{"compound": "lanthanum tantalate (LaTaO4)", "space_group": "#33", "method": "r2SCAN", "electron self-trapping energy [eV]": 0.11, "electron polaron level below the CBM [eV]": 0.71}
{"compound": "ZrSnO4", "space_group": "Cmmm", "method": "r2SCAN", "remark": "no self-trapped carrier was found", "electron self-trapping energy [eV]": 0.00}
{"compound": "GaO12P3Ti2", "space_group": "#167", "method": "r2SCAN", "electron self-trapping energy [eV]": 0.95, "electron polaron level below the CBM [eV]": 1.75}